Computed values

BaSrCu4 (Immm) by DFT-r2SCAN => optical reflectivity R at 450 nm 48 %, optical reflectivity R at 550 nm 50 %, optical reflectivity R at 633 nm 52 %, optical reflectivity R at 650 nm 52 %
MnSe5 (P2/m) by r²SCAN+rVV10 => mean combined spin moment of each Mn atom and the polarization it induces 3 Bohr magnetons
MgRh2IrB (P4/mmm) by DFT-r2SCAN => volume per atom 13.5 Å³ per atom
SnMo3Se2Te6 (P3m1, No. 156) by r²SCAN+rVV10 => lowest zone-center optical phonon frequency (negative if imaginary) 10.32 cm-1